Calculations on AlBN2 [P-4m2] with HSE06 hybrid DFT yield a computed smallest direct gap of 4.443 eV.